Q: What does r²SCAN+rVV10 give for the (100) surface of orthorhombic Ba5Fe4S11 (Pmn21, orthorhombic) (terminated by S over Ba and BaS)?
A: The local magnetic moment of the topmost Fe atoms is 3.48 Bohr magnetons.

Task: estimate the r²SCAN+rVV10 result for rhombohedral CdAlBiTe (R3m, rhombohedral).
Answer: average volume per atom 33.0 A^3/atom